Computed values

Ca3PdSi3 in C2/m, no. 12
functional: r2SCAN meta-GGA
density: 3.41 g/cm³
energy above competing phases: 10 meV/atom
cohesive energy: 4.17 eV/atom
states at Fermi level: 0.31 per eV per atom

Rb2KPdCl2F4 in I4/m, no. 87
functional: r2SCAN meta-GGA
density: 3.442 g/cm³
mean distance to the nearest neighbour: 2.405 Å
lattice constant a: 6.405 Å
lattice constant c: 10.90 Å
mean distance from F to its nearest neighbour: 1.979 Å
mean distance from Cl to its nearest neighbour: 2.532 Å

VSn3S2Se6 in P2/m, no. 10
functional: rev-vdW-DF2
density: 5.464 g/cm³
mean distance to the nearest neighbour: 2.584 Å
lattice constant a: 5.859 Å
lattice constant b: 3.701 Å
lattice constant c: 13.24 Å
β of the conventional cell: 90.17 °

pyrite-type IrO2
functional: r2SCAN meta-GGA
density: 12.78 g/cm³
energy above competing phases: 82 meV/atom
cohesive energy: 5.14 eV/atom
states at Fermi level: 0.48 per eV per atom
experiment: IrO2 (tetragonal, P42/mnm): density 11.66 g/cm³, cohesive energy 4.6736 eV per atom (0 K)

TiMoRe2 in Fm-3m, no. 225
functional: r2SCAN meta-GGA
density: 14.23 g/cm³
energy above competing phases: -30 meV/atom
cohesive energy: 6.69 eV/atom
states at Fermi level: 0.32 per eV per atom

Li3BaHoO4 in Pnma, no. 62
functional: r2SCAN meta-GGA
density: 5.85 g/cm³
energy above competing phases: 22 meV/atom

Ti3Ag5 in Amm2, no. 38
functional: r2SCAN meta-GGA
density: 8.271 g/cm³
mean distance to the nearest neighbour: 2.837 Å
lattice constant a: 4.679 Å
lattice constant b: 5.700 Å
lattice constant c: 10.28 Å
mean distance from Ti to its 12 nearest neighbours: 2.896 Å

MoIn31Sn16SbTe15 in P1, no. 1
functional: r2SCAN+rVV10
density: 5.53 g/cm³
energy above competing phases: 69 meV/atom
cohesive energy: 3.02 eV/atom
states at Fermi level: 0.00 per eV per atom

Se-Si glass (33 at.% Si, balance Se)
functional: r2SCAN+rVV10
remark: a learned potential made the glass
density: 3.247 g/cm³
Young's modulus: 12.013 GPa
mean coordination: 2.663
mean bond length: 2.292 Å
formation energy: -0.390 eV/atom

amorphous In36Zn36Sn28 oxide
functional: r2SCAN+rVV10
remark: a learned potential made the glass
density: 6.39 g/cm³

Zr2ON2 in C2/m, no. 12
functional: r2SCAN meta-GGA
density: 6.18 g/cm³
energy above competing phases: 58 meV/atom
cohesive energy: 7.11 eV/atom

Sr2LaN2 in R-3m, no. 166
functional: r2SCAN+rVV10
density: 4.59 g/cm³
energy above competing phases: 12 meV/atom
cohesive energy: 4.60 eV/atom
states at Fermi level: 0.17 per eV per atom

PbSn7O16 in Fmmm, no. 69
functional: r2SCAN+rVV10
density: 7.32 g/cm³
energy above competing phases: 7 meV/atom
cohesive energy: 4.87 eV/atom

NaGeNbO5 in P21/c, no. 14
functional: r2SCAN+rVV10
density: 4.40 g/cm³
energy above competing phases: 12 meV/atom
cohesive energy: 5.72 eV/atom

Cs2SrP2O7 in C2/c, no. 15
functional: r2SCAN meta-GGA
density: 4.20 g/cm³

Cr5Sn2S6 in P-3m1, no. 164
functional: r2SCAN meta-GGA
density: 5.00 g/cm³
energy above competing phases: 210 meV/atom
cohesive energy: 3.81 eV/atom
states at Fermi level: 0.37 per eV per atom